First-principles data

Within r2SCAN+D3(BJ), AsSb5 in Cm is found to have a unit cell volume of 379.0 Å³, a number of formula units Z of 2 and a volume per atom of 31.58 Å³.

Zr3InC in Pm-3m, no. 221 was studied in DFT (r2SCAN), where its cell volume equals 95.30 Å³, its number of formula units Z equals 1 and its volume per atom equals 19.06 Å³.

Within PET-MAD-S 1.6 (machine-learned potential), ScAl3C3 in P63/mmc, no. 194 is found to have a unit cell volume of 162.6 Å³, a number of formula units Z of 2 and a volume per atom of 11.62 Å³.

Within MACE-MPA-0 (machine-learned potential), MgCu2B2 in I4/mmm, no. 139 is found to have a volume of the conventional unit cell of 105.9 Å³ and a number of formula units Z of 2.

Ag2GaCrO4 in P-3m1 was studied in r2SCAN+U, where its volume of the unit cell equals 95.84 Å³ and its number of atoms in the cell equals 8.

Within DFT (r2SCAN), CaCeHg2 in Fm-3m, no. 225 is found to have a volume of the unit cell (Z = 4) of 438.2 Å³ and a volume per atom of 27.39 Å³.

SrMg6Al2 in P4/mmm, no. 123 was studied in OFR2, where its conventional cell volume (Z = 1) equals 213.8 Å³ and its volume per atom equals 23.75 Å³.

CuGaTeS in I212121, no. 24 was studied in DFT (r2SCAN), where its unit cell volume (16 atoms) equals 363.7 Å³ and its volume per atom equals 22.73 Å³.

Ti2Ni4AlGa in P4/mmm was studied in DFT (LDA) (remark: doubtful: it relaxed to a cell whose proportions differ from the given one's by over 8%), where its cell volume V equals 96.00 Å³ and its number of formula units Z equals 1.

NiAs-type CoSb was studied in r2SCAN+rVV10, where its unit cell volume equals 66.04 Å³, its number of formula units Z equals 2 and its volume per atom equals 16.51 Å³.

Sr2Pt3LiSn4 in P-4m2, no. 115 was studied in DFT (r2SCAN), where its unit-cell volume (Z = 1) equals 232.9 Å³.

Within CHGNet 0.3.0 (machine-learned potential), Cs2NaFeF6 in Fm-3m, no. 225 is found to have a unit cell volume of 700.2 Å³ and a number of atoms in the cell of 40.

Within MACE-MPA-0+D3(BJ) (machine-learned potential), Sn2CO2 in I-4m2 is found to have a unit cell volume of 148.4 Å³ and a number of atoms in the cell of 10.

Within DFT (r2SCAN), BeAg2PbSe4 in I-4 is found to have a cell volume V (16 atoms) of 404.2 Å³.

Ni5SnO8 in Cmmm, no. 65 was studied in r2SCAN+U, where its volume of the unit cell equals 295.1 Å³ and its number of formula units Z equals 2.

Within hybrid DFT (HSE06), MgTaIr2 in Pmmm, no. 47 is found to have a volume of the conventional unit cell of 61.90 Å³, a number of formula units Z of 1 and a volume per atom of 15.48 Å³.

HfZr2GeO8 in I-4, no. 82 was studied in MACE-MPA-0 (machine-learned potential), where its volume of the conventional unit cell equals 270.6 Å³ and its number of atoms in the cell equals 24.

ordered Zr0.5Hf0.5N in Pmma, no. 51 was studied in DFT (r2SCAN), where its volume of the conventional unit cell equals 94.67 Å³, its number of atoms in the cell equals 8 and its volume per atom equals 11.83 Å³.

Within PET-OMat-S (machine-learned potential), BeZn4S3Te2 in R3m is found to have a cell volume V (hexagonal axes, Z = 3) of 678.0 Å³.

AlIn2GaP4 in P-42m, no. 111 was studied in DFT (LDA), where its unit cell volume equals 177.9 Å³ and its number of formula units Z equals 1.

Mg3ZnSe4 in I-42m was studied in DFT (PBEsol), where its unit cell volume (16 atoms) equals 402.9 Å³.

GeTiO4 in Pmmm, no. 47 was studied in DFT (PBEsol), where its unit cell volume (Z = 2) equals 119.6 Å³.

W9TeO30 in P21/m, no. 11 was studied in hybrid DFT (HSE06), where its conventional cell volume (Z = 2) equals 1097 Å³.

Within r2SCAN+rVV10, AuCu3-type ThSn3 in Pm-3m, no. 221 is found to have a volume of the conventional unit cell of 105.2 Å³ and a number of formula units Z of 1.